Calculated properties

With r2SCAN+rVV10, we obtain for K2HgBr4 (potassium tetrabromomercurate) [Pbam, no. 55] a mean Bader atomic volume of potassium of 21.1 Å^3, a mean Bader atomic volume of mercury of 22.5 Å^3 and a mean Bader atomic volume of bromine of 38.8 Å^3. Calculations on Br on Se's site in ZnRh2Se4 [Fd-3m] (in the growth that favours it most) with r2SCAN with HSE06 band edges (remark: further charges may be stable) yield a ΔEf(q = +1) with the Fermi energy at the VBM of 0.07 eV and a ΔEf(q = 0) with the Fermi energy at the VBM of 1.39 eV. Calculations on electrons in KNaNdTaO5 [P4/nmm, no. 129] with HSE06 hybrid DFT yield an absolute Seebeck coefficient S(T = 300 K) at doping level N = 1e+18 cm⁻³ of -486 μV/K, an absolute Seebeck coefficient S(T = 300 K) at doping level N = 1e+19 cm⁻³ of -290 μV/K, an absolute Seebeck coefficient S(T = 300 K) at doping level N = 1e+20 cm⁻³ of -118 μV/K and an absolute Seebeck coefficient S(T = 300 K) at doping level N = 1e+21 cm⁻³ of -24 μV/K. With r2SCAN meta-GGA, we obtain for Sr3Zn2P4 [C2/m] a bulk modulus B of 58 GPa. With HSE06 hybrid DFT, we obtain for La3CuSiS7 [P63, no. 173] a clamped-ion dielectric permittivity ε(∞) of 6.10, an optical refractive index of 2.47, an optical birefringence of 0.048, a sub-bandgap reflectance of 0.179 and an electronic polarizability volume of 40.9 Å³ per formula unit. Calculations on Ba3Hf2O7 [I4/mmm, no. 139] (+1.5% biaxial strain in the (100) plane, other dimensions held) with B3PW91 yield a calculated band gap of 5.38 eV. Calculations on C14H19NO3S [P-1, no. 2] with HSE06 hybrid DFT yield a calculated band gap of 4.89 eV. With r2SCAN+rVV10, we obtain for C7H10AgN3O3 [P-1, no. 2] an energy above the convex hull of 353 meV per atom, a cohesive energy of 4.47 eV atom⁻¹ and a mass density of 2.28 g/cc. With r2SCAN meta-GGA, we obtain for Mg2RhBeB5 [Pbam, no. 55] a net magnetic moment μ of 0.00 Bohr magnetons per atom. Calculations on the (10-10) surface of Sc3MnAl3Si2 [P-62m, no. 189] (5.7 Å film) with SevenNet-0 (machine-learned potential) (remark: not the ground state) yield an E_surf of 1.46 J/m². Calculations on Sr3NiInO6 [P21/c, no. 14] with r2SCAN+U yield an E_f of -2.41 eV atom⁻¹. With DFT (PBEsol), we obtain for Ti2CSi [P63/mmc, no. 194] (+0.5% biaxial strain in the (0001) plane) a lowest Γ-point phonon frequency excluding acoustic modes (imaginary reported as negative) of 121.7 cm^-1. With r2SCANh, we obtain for Sb substituting for Mg in Mg2CdS2Se [Cmc21] (1 in 12) a calculated widest DOS gap near the Fermi level EF of 1.397 eV, a calculated HOMO-LUMO gap of 1.397 eV, a total magnetization of the cell of 1 μ_B and a maximum spin magnetic moment on a single atom of 0.498 μ_B. Calculations on V9Ir [C2/m] with r2SCAN meta-GGA yield an interband ε2 at 3 eV of 25 and an interband ε2 at 5 eV of 8.9. Calculations on the interface between Sc3Si5 and InAs(001) with r2SCAN meta-GGA yield an interfacial energy of 0.13 J/m². Calculations on Ta3Pd3Te14 [P21/m, no. 11] with r2SCAN+rVV10 yield an E_f of -0.37 eV atom⁻¹. Calculations on YNi5 [P6/mmm] with r2SCAN meta-GGA yield a phonon free energy at 50 K of 34 meV per atom, a phonon free energy at 100 K of 32 meV per atom, a phonon free energy at 200 K of 16 meV per atom, a phonon free energy at 298 K of -11 meV per atom, a phonon free energy at 600 K of -135 meV per atom and a phonon free energy at 1000 K of -358 meV per atom. With r2SCAN meta-GGA, we obtain for SrY4Ag5 [P4/mmm, no. 123] an interband ε2 at 3 eV of 6.2 and an interband ε2 at 5 eV of 4.9. Calculations on Ni4Pt3 [Immm, no. 71] with r2SCAN meta-GGA (remark: metallic, and in good metals electrons carry most of the heat) yield a κe at 300 K (Wiedemann–Franz, PBEsol) of 160 W/m·K, a B/G of 2.41, a longitudinal elastic wave velocity (vl) of 4.85 km/s, a shear-wave speed cs of 2.51 km/s, a mean sound velocity vm of 2.81 km/s, a Debye temperature of 358 K and a minimum lattice contribution to the thermal conductivity of 1.0 W/m·K. Calculations on Cd5Se4S [P3m1, no. 156] with r2SCAN meta-GGA yield an E_f of -0.77 eV atom⁻¹. With r2SCAN meta-GGA, we obtain for Y2IrAl3 [P63/mmc] (remark: metallic, and in good metals electrons carry most of the heat) a B/G of 1.44, a longitudinal elastic wave velocity (vl) of 5.73 km/s, a shear-wave speed cs of 3.45 km/s, a mean sound velocity vm of 3.81 km/s, a Debye temperature of 425 K and a minimum lattice contribution to the thermal conductivity of 0.98 W/m·K. With r2SCAN meta-GGA, we obtain for MgSeO4 (magnesium selenate) [Pnma, no. 62] a bulk modulus B of 66 GPa. Calculations on electrons in downeyite (selenium dioxide) with r2SCAN+SOC yield a peak relaxation-time-normalized power factor at 300 K of 11 ×10¹⁰ W/(m K² s), a peak relaxation-time-normalized power factor at 600 K of 21 ×10¹⁰ W/(m K² s) and a peak relaxation-time-normalized power factor at 900 K of 31 ×10¹⁰ W/(m K² s). With r2SCAN meta-GGA, we obtain for ScRh4Zn8 [I4/mmm, no. 139] a scandium 3d density of states at the Fermi energy per eV per scandium atom of 1.01, a rhodium 4d density of states at the Fermi energy per eV per rhodium atom of 0.37 and a zinc 3d density of states at the Fermi energy per eV per zinc atom of 0.011. Calculations on Na2ZnGe2S6 [Cc] with PBE+D3 yield an E_f of -0.75 eV atom⁻¹. With r2SCAN meta-GGA, we obtain for Ba2La2NiAs4 [P21/c] a mass density of 5.71 g/cc, an E_compound − E_competing phases of 69 meV per atom, a cohesive energy of 4.46 eV atom⁻¹ and a density of states at the Fermi energy of 0.20 per eV per atom. With r2SCAN+rVV10, we obtain for C20H12CuN2O4 [C2/c, no. 15] an electric field gradient Vzz at N of -5.47 ×10²¹ V/m², an asymmetry parameter of the electric field gradient at N of 0.01, a size of the N NMR quadrupolar coupling CQ of 2.70 MHz, a highest pure quadrupole resonance frequency of nitrogen of 2.03 MHz, an electric field gradient Vzz at Cu of -4.36 ×10²¹ V/m² and an asymmetry parameter of the electric field gradient at Cu of 0.01. With r2SCAN meta-GGA, we obtain for Ti3Mn2Pt [P4/mmm] a DOS(EF) of 0.27 per eV per atom. With r2SCAN meta-GGA, we obtain for UPtSn [P-62m, no. 189] a net magnetic moment μ of 0.00 Bohr magnetons per atom. With r2SCAN meta-GGA, we obtain for Na2HgCl4 (sodium tetrachloromercurate) [Cmmm, no. 65] a volume per atom of 25.3 A^3/atom. With r2SCAN+rVV10, we obtain for Ca3Zn2Bi4 [C2/m, no. 12] a shear modulus of 21.2 GPa, a tensile modulus of 54.0 GPa, a negative ratio of transverse to axial strain of 0.27, a mass density of 7.18 g/cc, a bulk modulus −V(∂P/∂V) of 38.7 GPa and a universal anisotropy factor AU of 0.82. Calculations on a self-trapped hole in Na5Hf2F13 [C2/m, no. 12] with r2SCAN meta-GGA yield a self-trapping energy of 1.98 eV, an energy level above the valence band maximum of 4.98 eV and a structural distortion energy ΔE_dist of 3.00 eV.